Computed values

## Be2SeS in I-42d, Be-site Al, under the most favorable growth conditions for the defect
r²SCAN with HSE06 band edges results
midgap formation energy: 0.24 eV